Computed values

1. Y4ZnSi3 (Pmm2): DFT-r2SCAN bare plasma frequency ω_pl 2.62 eV, root-mean-square Fermi velocity 3.53 ×10⁵ m/s, resistivity–mean free path product (ρλ) 27.1 ×10⁻¹⁶ Ω m², ω_p,min 1.69 eV, ω_p,max 3.75 eV, ρλ product along the best axis 13.5 ×10⁻¹⁶ Ω m²
2. BaEuCu2Sb2 (P-3m1): r²SCAN+rVV10 bare plasma frequency ω_pl 1.17 eV, root-mean-square Fermi velocity 2.93 ×10⁵ m/s, resistivity–mean free path product (ρλ) 112 ×10⁻¹⁶ Ω m², ω_p,min 0.55 eV, ω_p,max 1.38 eV, ρλ product along the best axis 82.5 ×10⁻¹⁶ Ω m²